Computed values

crystal  symmetry  system  method  remark  result
Y(BH4)3  Fm-3c  Ge on B's site  DD-RSH-CAM  further charges may be stable  transition level above valence band (+1/-1) 6.30 eV; transition level below conduction band (+1/-1) 1.87 eV
trigonal Ga2Pd2MgSc  No. 164  -  r2SCAN  -  wavelength (dip in reflectance) 520 nm; reflectance (dip in reflectance) 42 %
Cmcm BaPdS2 (010) with a P-3m1 NiTe2 (0001) overlayer  -  -  r2SCAN+rVV10  -  shortest distance across 3.45 Å; interface dipole 1.28 eV
triclinic C6H18N8O6Te2  No. 2  -  OFR2  -  calculated smallest direct gap 2.260 eV